Simulation summary

Compound & Space group & System & Functional & Remark & Result \\
\hline
Ga4AlN5 & I-4 & - & PET-OMAD-S (machine-learned potential) & - & elastic constant C44 143.8 GPa; Poisson's ratio (Hill average) 0.264; Vickers hardness (empirical estimate) 15.48 GPa; longitudinal speed of sound in a polycrystal 7.570 km/s; transverse speed of sound in a polycrystal 4.289 km/s; elastic Debye temperature 634.7 K \\
Mn3Ni2 & P4/mmm & - & PBEsol & doubtful & elastic constant C44 126.9 GPa; Poisson's ratio (Hill average) 0.341; longitudinal speed of sound in a polycrystal 5.602 km/s; transverse speed of sound in a polycrystal 2.749 km/s; elastic Debye temperature 406.2 K \\
tetragonal NaIn$_3$As$_2$Te$_2$ & #115 & - & PET-OMat-S (machine-learned potential) & - & elastic constant C44 1.96 GPa; Poisson's ratio (Hill average) 0.396 \\
tetragonal MnCoAl & #129 & - & PET-OMat-S (machine-learned potential) & - & elastic constant C44 157.4 GPa; Poisson's ratio (Hill average) 0.259; longitudinal speed of sound in a polycrystal 6.797 km/s; transverse speed of sound in a polycrystal 3.879 km/s; elastic Debye temperature 566.6 K \\
tetragonal Na$_2$Mg$_2$SbP & #129 & 2 + 2 superlattice & PET-OMat-S (machine-learned potential) & - & elastic constant C44 14.94 GPa; Poisson's ratio (Hill average) 0.262; longitudinal speed of sound in a polycrystal 4.475 km/s; transverse speed of sound in a polycrystal 2.542 km/s; elastic Debye temperature 288.8 K \\
Ti2Co3Al2 & R3m & - & SevenNet-l3i5 (machine-learned potential) & - & elastic constant C44 38.49 GPa; Poisson's ratio (Hill average) 0.402; longitudinal speed of sound in a polycrystal 5.525 km/s; transverse speed of sound in a polycrystal 2.237 km/s; elastic Debye temperature 318.6 K \\
MgYCu2 & Fm-3m & - & PBEsol & - & elastic constant C44 23.96 GPa; Poisson's ratio (Hill average) 0.359; longitudinal speed of sound in a polycrystal 4.404 km/s; transverse speed of sound in a polycrystal 2.067 km/s; elastic Debye temperature 266.0 K \\
SrRuZnH6 & R3m & - & PET-OMat-S+D3(BJ) (machine-learned potential) & - & elastic constant C44 2.53 GPa; Poisson's ratio (Hill average) 0.379 \\
tetragonal In$_2$GaAlSb$_4$ & #115 & - & PBEsol & - & elastic constant C44 30.39 GPa; Poisson's ratio (Hill average) 0.282; Vickers hardness (empirical estimate) 3.552 GPa; longitudinal speed of sound in a polycrystal 3.807 km/s; transverse speed of sound in a polycrystal 2.098 km/s; elastic Debye temperature 220.2 K \\
rhombohedral BaCaSeTe & #160 & - & PET-MAD-S 1.6 (machine-learned potential) & - & elastic constant C44 30.55 GPa; Poisson's ratio (Hill average) 0.262; longitudinal speed of sound in a polycrystal 3.873 km/s; transverse speed of sound in a polycrystal 2.199 km/s; elastic Debye temperature 224.2 K \\
Ca3Al2Se6 & R3 & - & PET-OMAD-S (machine-learned potential) & - & elastic constant C44 9.72 GPa; Poisson's ratio (Hill average) 0.273; longitudinal speed of sound in a polycrystal 3.186 km/s; transverse speed of sound in a polycrystal 1.779 km/s; elastic Debye temperature 195.0 K \\
tetragonal AgCuGa$_4$ & #123 & - & MACE-MPA-0 (machine-learned potential) & - & elastic constant C44 21.15 GPa; Poisson's ratio (Hill average) 0.382; longitudinal speed of sound in a polycrystal 3.476 km/s; transverse speed of sound in a polycrystal 1.518 km/s; elastic Debye temperature 193.4 K \\
hexagonal Sn$_2$ZnN & #194 & - & PBEsol & - & elastic constant C44 28.99 GPa; Poisson's ratio (Hill average) 0.350; longitudinal speed of sound in a polycrystal 3.601 km/s; transverse speed of sound in a polycrystal 1.728 km/s; elastic Debye temperature 221.9 K \\
tetragonal MgCo$_2$Ge & #123 & - & MACE-MPA-0 (machine-learned potential) & - & elastic constant C44 90.55 GPa; Poisson's ratio (Hill average) 0.279; longitudinal speed of sound in a polycrystal 5.776 km/s; transverse speed of sound in a polycrystal 3.197 km/s; elastic Debye temperature 458.2 K \\
hexagonal Ca$_3$PtAl$_3$Sn$_2$ & #189 & - & PET-OMAD-S (machine-learned potential) & - & elastic constant C44 56.52 GPa; Poisson's ratio (Hill average) 0.226; longitudinal speed of sound in a polycrystal 4.722 km/s; transverse speed of sound in a polycrystal 2.810 km/s; elastic Debye temperature 330.8 K \\
hexagonal Gd$_3$Pt$_2$AuIn$_3$ & #189 & - & SevenNet-l3i5 (machine-learned potential) & - & elastic constant C44 29.96 GPa; Poisson's ratio (Hill average) 0.381; longitudinal speed of sound in a polycrystal 3.225 km/s; transverse speed of sound in a polycrystal 1.414 km/s; elastic Debye temperature 167.5 K \\
tetragonal MgHf$_2$In$_3$ & #123 & - & PET-OMAD-S (machine-learned potential) & - & elastic constant C44 9.81 GPa; Poisson's ratio (Hill average) 0.381 \\
LaSc2Zn & P4mm & - & HSE06 & - & elastic constant C44 34.94 GPa \\
tetragonal Sc$_2$InN$_3$ & #139 & - & r²SCAN & - & elastic constant C44 150.0 GPa; Poisson's ratio (Hill average) 0.224; longitudinal speed of sound in a polycrystal 8.165 km/s; transverse speed of sound in a polycrystal 4.872 km/s; elastic Debye temperature 704.7 K \\
tetragonal Ba$_2$ZrGeO$_6$ & #123 & - & MACE-MPA-0 (machine-learned potential) & - & elastic constant C44 95.19 GPa; Poisson's ratio (Hill average) 0.239; longitudinal speed of sound in a polycrystal 6.495 km/s; transverse speed of sound in a polycrystal 3.803 km/s; elastic Debye temperature 520.0 K \\
rhombohedral PdCo$_3$Ni$_3$ & #160 & - & SevenNet-0 (machine-learned potential) & - & elastic constant C44 50.61 GPa; Poisson's ratio (Hill average) 0.370; longitudinal speed of sound in a polycrystal 5.673 km/s; transverse speed of sound in a polycrystal 2.578 km/s; elastic Debye temperature 380.4 K \\
tetragonal Zr$_8$Co$_2$FeNi & #89 & - & EAM (force field) & doubtful: it relaxed to a cell whose proportions differ from the given one's by over 8% & elastic constant C44 53.39 GPa; Poisson's ratio (Hill average) 0.366; longitudinal speed of sound in a polycrystal 4.912 km/s; transverse speed of sound in a polycrystal 2.255 km/s; elastic Debye temperature 288.4 K \\
cubic CdHfPd$_2$ & #225 & - & HSE06 & - & elastic constant C44 66.60 GPa; Poisson's ratio (Hill average) 0.371; longitudinal speed of sound in a polycrystal 4.111 km/s; transverse speed of sound in a polycrystal 1.860 km/s; elastic Debye temperature 240.8 K \\
rhombohedral CrAlF$_6$ & #148 & - & PBEsol & - & elastic constant C44 71.95 GPa; largest spin moment on one atom 2.502 μB; Poisson's ratio (Hill average) 0.040; longitudinal speed of sound in a polycrystal 5.496 km/s; transverse speed of sound in a polycrystal 3.805 km/s; elastic Debye temperature 547.6 K \\
tetragonal MoAl$_3$Cu$_2$ & #123 & - & EAM (force field) & doubtful: it relaxed to a cell whose proportions differ from the given one's by over 8% & elastic constant C44 48.03 GPa; Poisson's ratio (Hill average) 0.358; longitudinal speed of sound in a polycrystal 5.277 km/s; transverse speed of sound in a polycrystal 2.480 km/s; elastic Debye temperature 332.9 K \\
rhombohedral Y$_4$Cu$_2$ZnGa & #166 & - & PET-OMat-S (machine-learned potential) & - & elastic constant C44 25.96 GPa; Poisson's ratio (Hill average) 0.299; longitudinal speed of sound in a polycrystal 4.189 km/s; transverse speed of sound in a polycrystal 2.242 km/s; elastic Debye temperature 265.9 K \\